Within r2SCAN, the La-Ag-Mg-Cd compound La$_{2}$Ag$_{4}$MgCd [P4/mmm] is found to have a cell volume V of 188.0 Å³ and a number of formula units Z of 1.

Within MACE-MPA-0 (machine-learned potential), Ni3Co3Ga2 [Pmmm] is found to have a cell volume V (8 atoms) of 92.74 Å³.

Fe$_{2}$YSiP [I4mm] was studied in MACE-MPA-0 (machine-learned potential), where its cell volume V equals 143.7 Å³, its number of atoms in the cell equals 10 and its volume per atom equals 14.37 Å³.

Cd$_{5}$Se$_{2}$Te$_{3}$ [R3m] was studied in bond-order (force field), where its cell volume V (hexagonal axes) equals 939.0 Å³, its number of formula units Z equals 3 and its volume per atom equals 31.30 Å³.

Within r2SCAN, Hf$_{2}$VRu$_{5}$B$_{2}$ (hafnium vanadium ruthenium boride) [P4/mbm] is found to have a cell volume V of 262.6 Å³, a number of formula units Z of 2 and a volume per atom of 13.13 Å³.

Zr2NiAs2 [P63/mmc] was studied in PBE, where its cell volume V equals 177.0 Å³ and its number of atoms in the cell equals 10.

Hf$_{2}$ZrO (hafnium zirconium oxide) [Cc] was studied in r2SCAN, where its cell volume V equals 278.9 Å³ and its number of atoms in the cell equals 16.

FeBi$_{2}$O$_{4}$ (iron bismuth oxide) [P4/ncc] was studied in PBE+U, where its cell volume V (28 atoms) equals 460.3 Å³ and its volume per atom equals 16.44 Å³.